First-principles data

trigonal CaCu2Se2 [P-3m1, #164] by DFT (PBEsol) → hole conductivity effective mass (directional harmonic mean) 0.228 m0, C11 125.2 GPa, C12 51.83 GPa, C13 45.31 GPa, C33 123.5 GPa